Simulation summary

Formula	Space group	Case	Method	Remark	Result
Ba2InO3F	P4/nmm, #129	K-for-Ba substitution, Wyckoff site 2c, atomic coordinates 0.25, 0.25, 0.38	r2SCAN with HSE06 band edges	further charges may be stable	FWHM at 300 K of the luminescence from electron capture by a centre of charge 0 0.57 eV
Sr2ZnBiP	P21/m, #11	C-for-P substitution	r2SCAN+rVV10 with HSE06 band edges	-	FWHM at 300 K of the luminescence from electron capture by a centre of charge 0 0.31 eV
bismuth oxyselenide	C2/c, #15	Bi-on-Se antisite	r2SCAN+rVV10 with HSE06 band edges	further charges may be stable	FWHM at 300 K of the luminescence from hole capture by a centre of charge -1 0.34 eV
magnesium monoxide	Fm-3m, #225	vacancy on the Mg sublattice	DFT-HSE06	-	FWHM at 300 K of the luminescence from electron capture by a centre of charge -1 0.73 eV